HSE gives Cs1 O8 Sc1 Se2 (P$\bar{3}$) a unit cell volume (Z = 1) of 221.5 Å³ and a volume per atom of 18.46 Å³.
rSCAN gives NaLiO (F-43m) a unit cell volume of 136.5 Å³ and a number of formula units Z of 4.
r²SCAN gives rock-salt ScN (Fm-3m) a unit cell volume (8 atoms) of 91.03 Å³.
GGA-PBEsol predicts that Ba1 Bi1 O6 Sr1 Ta1 (R3) has a unit cell volume (hexagonal axes, 30 atoms) of 454.6 Å³.
GGA-PBE gives C1 Ta1 Ti1 (P3m1) a unit cell volume of 40.57 Å³ and a number of formula units Z of 1.
r²SCAN predicts that Al1 Ba1 Ca1 F7 (C2/m) has a unit cell volume (Z = 4) of 539.2 Å³.
r²SCAN predicts that Au4 Hf1 Zr1 (P4/mmm) has a unit cell volume of 111.4 Å³ and a number of formula units Z of 1.
PET-MAD-S 1.6 (machine-learned potential) gives Hg1 S2 (Pa$\bar{3}$) a unit cell volume of 270.2 Å³, a number of atoms in the cell of 12 and a volume per atom of 22.51 Å³.
r²SCAN gives Cu6SnWS8 (F-43m) a unit cell volume of 1261 Å³ and a number of formula units Z of 4.
rVV10 gives Pt2 S2 Se4 Sn1 (C2/m) a unit cell volume of 405.4 Å³ and a number of atoms in the cell of 18.
r²SCAN predicts that Cs1 Cu2 S2 (I4/mmm) has a unit cell volume of 215.8 Å³ and a number of atoms in the cell of 10.
GGA-PBEsol predicts that Cd2 O6 Sr1 W1 (C2/m) has a unit cell volume of 273.7 Å³ and a number of formula units Z of 2.
PBE+D3(BJ) predicts that NbSTe (P-6m2) has a unit cell volume of 129.1 Å³ and a number of atoms in the cell of 6.
GGA-PBEsol predicts that Fe1 Mn2 Ni4 Pt1 (Amm2) has a unit cell volume (Z = 2) of 188.6 Å³.
TM predicts that gray tin (Sn) has a unit cell volume of 274.8 Å³, a number of atoms in the cell of 8 and a volume per atom of 34.35 Å³.
GGA-PBEsol predicts that Ga1 Pd2 Y3 (P4/mmm) has a unit cell volume of 127.3 Å³, a number of formula units Z of 1 and a volume per atom of 21.21 Å³.
GGA-PBEsol predicts that Ag3 Pd2 (C2/m) has a unit cell volume of 157.1 Å³, a number of atoms in the cell of 10 and a volume per atom of 15.71 Å³.
r²SCAN gives CsCd4P2As (P4/mmm) a unit cell volume of 216.4 Å³ and a number of formula units Z of 1.
MACE-MPA-0 (machine-learned potential) gives half-Heusler ScPtSb a unit cell volume (Z = 4) of 259.2 Å³.
HSE gives Al7 Se10 (R32) a unit cell volume (hexagonal axes, Z = 6) of 2678 Å³.
r²SCAN predicts that Ag2 Sr5 (C2/c) has a unit cell volume of 1160 Å³ and a number of formula units Z of 4.
r²SCAN gives Hf5 Sc1 Zr6 (Cmmm) a unit cell volume (Z = 2) of 552.2 Å³.
r²SCAN gives Au2 Ba4 N1 (P2$_{1}$/m) a unit cell volume of 526.5 Å³ and a number of formula units Z of 2.
r2SCAN+rVV10 predicts that Au2 Ba2 Ge4 Sb1 Sn1 (Amm2) has a unit cell volume (20 atoms) of 491.6 Å³.
r2SCAN+D3(BJ) predicts that Mo2 Re1 S3 Se2 Te1 (Cm) has a unit cell volume of 360.6 Å³ and a number of formula units Z of 2.
r²SCAN predicts that SrPtTeO6 (P312) has a unit cell volume of 128.1 Å³, a number of atoms in the cell of 9 and a volume per atom of 14.23 Å³.
GGA-PBE gives Co1 Ni1 O4 Zn1 (Imma) a unit cell volume (Z = 4) of 277.5 Å³.
r²SCAN predicts that Ge1 V6 W1 (Amm2) has a unit cell volume of 217.8 Å³, a number of atoms in the cell of 16 and a volume per atom of 13.61 Å³.
r²SCAN gives Ba1 Zn8 (Fm$\bar{3}$m) a unit cell volume of 674.6 Å³ and a number of atoms in the cell of 36.
r²SCAN gives α-CsPbBr$_{3}$ a unit cell volume of 210.0 Å³ and a number of atoms in the cell of 5.
r²SCAN predicts that ordered Sn$_{0.1}$Ge$_{0.3}$Si$_{0.6}$ (Imm2) has a unit cell volume (20 atoms) of 442.0 Å³.
r²SCAN gives Eu1 F2 (P6$_{3}$/mmc) a unit cell volume (Z = 2) of 83.64 Å³.